DFT results

Crystal & Symmetry & Functional & avg. distance from Se to its 2 NNs [Å] & avg. distance from S to its 2 NNs [Å] \\
\hline
Te$_4$O$_4$SeS$_3$ & Cm & r2SCAN+D3(BJ) & 2.636 & 2.504 \\